Computed values

According to DFT (r2SCAN), Sc4PdZnAl2 in R-3m has a dNN(Sc–Pd) of 2.89 Å, a dNN(Sc–Al) of 2.90 Å and a dNN(Sc–Zn) of 2.91 Å.

According to r²SCAN+rVV10, Pb3CdI2Cl6 in No. 12 has a dNN(Cd–Cl) of 2.57 Å, a dNN(Pb–Cl) of 2.90 Å and a dNN(Pb–I) of 3.16 Å.

At the DFT (r2SCAN) level, Rb2RhBr2F4 in No. 139 shows a dNN(Rh–F) of 1.91 Å, a dNN(Rh–Br) of 2.48 Å and a dNN(Rb–F) of 3.27 Å.

At the r²SCAN+rVV10 level, Rb3PaU2Se6 in No. 12 shows a dNN(Pa–Se) of 2.92 Å, a dNN(U–Se) of 2.96 Å and a dNN(Rb–Se) of 3.39 Å.

At the r²SCAN+rVV10 level, SbSI in Pnma shows a dNN(Sb–S) of 2.49 Å and a dNN(Sb–I) of 3.11 Å.

According to DFT (r2SCAN), Ba2ScPd4Sn3 in No. 115 has a dNN(Pd–Sn) of 2.69 Å, a dNN(Sc–Pd) of 2.77 Å and a dNN(Ba–Sn) of 3.56 Å.

According to DFT (r2SCAN), ScHf2Zr3N6 in No. 12 has a dNN(Hf–N) of 2.24 Å, a dNN(Sc–N) of 2.24 Å and a dNN(Zr–N) of 2.29 Å.

According to DFT (r2SCAN), Rb2PuF7 in No. 15 has a dNN(Pu–F) of 2.12 Å and a dNN(Rb–F) of 2.79 Å.

At the DFT (r2SCAN) level, SrAg3As2 in C2/m shows a nearest-neighbour spacing d(As–As) of 2.54 Å, a dNN(Ag–As) of 2.64 Å and a dNN(Sr–As) of 3.21 Å.

According to r²SCAN+U, Na4VO4 in P-1 has a dNN(V–O) of 1.78 Å and a dNN(Na–O) of 2.28 Å.

According to r²SCAN+rVV10, C17H16O3 in No. 2 has a dNN(C–H) of 1.08 Å, a dNN(C–O) of 1.24 Å and a nearest-neighbour spacing d(C–C) of 1.35 Å.

According to DFT (r2SCAN), Mg3ZnGa3 in No. 12 has a dNN(Zn–Ga) of 2.48 Å, a nearest-neighbour spacing d(Ga–Ga) of 2.52 Å, a dNN(Mg–Ga) of 2.75 Å and a dNN(Mg–Zn) of 2.85 Å.

According to DFT (r2SCAN), BaGaNpO6 in No. 149 has a dNN(Ga–O) of 2.00 Å, a dNN(Np–O) of 2.02 Å and a dNN(Ba–O) of 2.70 Å.

According to DFT (r2SCAN), ScMgZnAl in F-43m has a dNN(Mg–Al) of 2.87 Å, a dNN(Mg–Zn) of 2.87 Å and a dNN(Sc–Zn) of 2.87 Å.

According to DFT (r2SCAN), Y3Pd4Zn7 in No. 12 has a dNN(Pd–Zn) of 2.53 Å, a nearest-neighbour spacing d(Zn–Zn) of 2.54 Å and a dNN(Y–Pd) of 2.89 Å.

At the DFT (r2SCAN) level, YNi6Zn6 in No. 71 shows a dNN(Ni–Zn) of 2.42 Å, a nearest-neighbour spacing d(Ni–Ni) of 2.45 Å, a nearest-neighbour spacing d(Zn–Zn) of 2.54 Å and a dNN(Y–Zn) of 2.82 Å.

At the r²SCAN+rVV10 level, Tl3TbEr2Se6 in C2/m shows a dNN(Er–Se) of 2.84 Å, a dNN(Tb–Se) of 2.87 Å and a dNN(Tl–Se) of 3.27 Å.

According to r²SCAN+rVV10, NaAgPuSe3 in No. 63 has a dNN(Ag–Se) of 2.56 Å, a dNN(Pu–Se) of 2.84 Å and a dNN(Na–Se) of 3.05 Å.

At the DFT (r2SCAN) level, MgCu2Ga4 in No. 12 shows a nearest-neighbour spacing d(Cu–Cu) of 2.49 Å, a dNN(Cu–Ga) of 2.54 Å and a dNN(Mg–Ga) of 2.89 Å.

According to r²SCAN+rVV10, CsCeAgS3 in No. 63 has a dNN(Ag–S) of 2.48 Å, a dNN(Ce–S) of 2.76 Å and a dNN(Cs–S) of 3.48 Å.

At the r²SCAN+U level, Sr4Ca4CuCo7O24 in No. 8 shows a dNN(Co–O) of 1.77 Å, a dNN(Cu–O) of 1.95 Å, a dNN(Ca–O) of 2.35 Å and a dNN(Sr–O) of 2.46 Å.

At the r²SCAN+rVV10 level, KPrGeSe4 in No. 4 shows a dNN(Ge–Se) of 2.32 Å, a dNN(Pr–Se) of 3.01 Å and a dNN(K–Se) of 3.32 Å.

According to DFT (r2SCAN), KMgPO4 in No. 14 has a dNN(P–O) of 1.53 Å, a dNN(Mg–O) of 1.92 Å and a dNN(K–O) of 2.62 Å.

According to r²SCAN+rVV10, Ba2CaP2 in No. 14 has a dNN(Ca–P) of 2.77 Å and a dNN(Ba–P) of 3.18 Å.

According to DFT (r2SCAN), NaLi3Np2Se6 in No. 12 has a dNN(Np–Se) of 2.68 Å, a dNN(Li–Se) of 2.72 Å and a dNN(Na–Se) of 2.94 Å.

According to DFT (r2SCAN), CuSeS in No. 31 has a dNN(Se–S) of 2.19 Å and a dNN(Cu–S) of 2.41 Å.

According to DFT (r2SCAN), MgNbNi2 in No. 225 has a dNN(Mg–Ni) of 2.62 Å and a dNN(Nb–Ni) of 2.62 Å.

According to DFT (r2SCAN), IrPtZn5 in No. 123 has a dNN(Ir–Zn) of 2.54 Å, a nearest-neighbour spacing d(Zn–Zn) of 2.61 Å and a dNN(Pt–Zn) of 2.64 Å.

According to r²SCAN+U, TlNpCl5 in No. 15 has a dNN(Np–Cl) of 2.55 Å and a dNN(Tl–Cl) of 3.19 Å.

According to DFT (r2SCAN), BiScV2O8 in No. 164 has a dNN(V–O) of 1.62 Å, a dNN(Sc–O) of 2.10 Å and a dNN(Bi–O) of 2.42 Å.

According to DFT (r2SCAN), PrSc(BO3)2 in No. 148 has a dNN(B–O) of 1.38 Å, a dNN(Sc–O) of 2.11 Å and a dNN(Pr–O) of 2.44 Å.

According to DFT (r2SCAN), La3Fe in No. 2 has a dNN(La–Fe) of 2.24 Å.